Simulation summary

Compound; Symmetry; Functional; Result
NaAlAsI; Fmmm; PET-OMAD-S (machine-learned potential); unit cell volume (Z = 8) 839.4 Å³
A15 Mo3Si; -; DFT-PBEsol; "unit cell volume (8 atoms) 115.0 Å³; volume per atom 14.37 Å³"
ordered Hf0.75Ti0.25O2; Pmm2; DFT-PBE; "unit cell volume 134.1 Å³; number of atoms in the cell 12; volume per atom 11.18 Å³"
Cs8CrAs14O4; C2; r2SCAN+rVV10; "conventional cell volume (Z = 2) 1785 Å³; volume per atom 33.06 Å³"